{"formula": "MgGeSb2", "sg": "I-42d", "case": "Sb vacancy", "xc": "r²SCAN+rVV10 with HSE06 band edges", "transition level above valence band (-1/-2) [eV]": 0.97, "transition level below conduction band (-1/-2) [eV]": 0.03}